[MACE-MPA-0 (machine-learned potential)] V2Fe2PtNi3 in I4mm: cell volume V (16 atoms) = 196.6 Å³
[vdW-DF3-opt2] 1T-titanium(IV) sulfide in P-3m1: cell volume V (3 atoms) = 55.74 Å³, volume per atom = 18.58 Å³
[PET-OMat-S (machine-learned potential)] tetragonal MoO6Re in P4/mmm: cell volume V (8 atoms) = 110.1 Å³, volume per atom = 13.76 Å³
[PET-OMat-S (machine-learned potential)] tetragonal ordered Mg0.4Zn0.6Te in I-4m2: cell volume V = 630.6 Å³, number of atoms in the cell = 20
[DFT (PBEsol)] orthorhombic Co2IrNb in Ama2: cell volume V (16 atoms) = 203.7 Å³
[PET-OMat-S+D3(BJ) (machine-learned potential)] triclinic ordered RbAuI1.5Cl1.5 in P1: cell volume V (10 atoms) = 347.5 Å³, volume per atom = 34.75 Å³
[PET-OMAD-S (machine-learned potential)] Ag3CuAl2 in P4mm: cell volume V = 91.45 Å³, number of formula units Z = 1, volume per atom = 15.24 Å³
[LAK] hexagonal BCNa in P-6m2: cell volume V = 28.27 Å³, number of formula units Z = 1
[MACE-MPA-0 (machine-learned potential)] rhombohedral lead metaniobate in R3: cell volume V (hexagonal axes) = 1177 Å³, number of atoms in the cell = 81, volume per atom = 14.53 Å³
[r2SCAN+rVV10] monoclinic AgNiTe4 in P2/m: cell volume V (Z = 1) = 147.6 Å³
[HSE03] chalcopyrite CuInS2 in I-42d: cell volume V (Z = 4) = 346.2 Å³, volume per atom = 21.64 Å³
[rev-vdW-DF2] Hf2Ta3Pt in R-3m: cell volume V (hexagonal axes, Z = 3) = 343.2 Å³